formula & space group & theory & remark & magnetic moment [μB per formula unit] \\
\hline
tetragonal Ba$_2$BiCuSe$_4$ & I-42d & r2SCAN+rVV10 & - & 0.00 \\
ScNb31N32 & Pm-3m & GGA-PBEsol & - & 0.00 \\
trigonal RbFe(SeO$_4$)$_2$ & P-3 & r2SCAN+U & - & 0.00 \\
cubic ScNb$_2$Pd & F-43m & r²SCAN & - & 0.00 \\
SrMn2NAs & Cmcm & WC & - & 0.00 \\
Hf2B2O7 & P41212 & r²SCAN & - & 0.00 \\
cubic Hf$_3$TaOs$_2$N & Fd-3m & r²SCAN & - & 0.00 \\
TlTaF6 & Fm-3m & r²SCAN & - & 0.00 \\
Li8ZrW6N12 & P-31m & r²SCAN & - & 0.00 \\
tetragonal Li$_2$ZnO$_2$ & P4$_2$/nmc & r2SCANh & - & 0.00 \\
tetragonal Al$_2$SiSe & I-42d & r2SCAN+rVV10 & - & 0.00 \\
monoclinic K$_2$PbGeH$_6$ & Pm & r2SCAN+rVV10 & - & 0.00 \\
trigonal Ni$_2$Zn$_2$Ga & P-3m1 & r²SCAN & - & 0.00 \\
cubic VCo & Pm-3m & MS1 & - & 2.00 \\
rhombohedral Sc$_3$BN & R-3m & GGA-PBEsol & the magnetic order is undecided & 0.21 \\
cubic perovskite SrFeO3 & Pm-3m & LDA (VWN) & - & 3.36 \\
tetragonal LaRe$_4$B$_4$ & P4$_2$/n & GGA-PBE & - & 0.00 \\
LiAg3O4 & P21/c & r²SCAN & - & 0.00 \\
tetragonal Fe$_2$Co$_5$ & I4/mmm & r²SCAN & another spin order may be lower & 14.49 \\
cubic PaHfMo$_2$ & Fm-3m & r²SCAN & - & 0.00 \\
LuTe2 & C2/m & r²SCAN & - & 0.00 \\
orthorhombic CaLaIrCo & Amm2 & r²SCAN & another spin order may be lower & 1.06 \\
MgTiSb2O8 & Immm & r²SCAN & - & 0.00 \\
Li4Mn3Sn2O9 & P63cm & r2SCAN+U & - & 0.00 \\
Mg4ZnTi15N20 & P4/m & r²SCAN & - & 0.00 \\
hexagonal LuMg$_3$N$_3$ & P6$_3$/mmc & r²SCAN & - & 0.00 \\
tetragonal PbFe$_2$SnO$_6$ & P4/mmm & GGA-PBE & another spin order may be lower & 6.80 \\
Nb4SiC2 & Cmcm & r²SCAN & - & 0.00 \\
trigonal Sc$_2$Ge$_2$S$_5$ & P-3m1 & r2SCAN+rVV10 & - & 0.00 \\
Ar4CsKTe & R3m & r²SCAN & - & 0.00 \\
orthorhombic SmRu$_2$Si$_2$ & Pnma & r²SCAN & 4f moments left out & 0.00 \\
cubic Cu$_3$N & Pm-3m & r²SCAN & - & 0.00 \\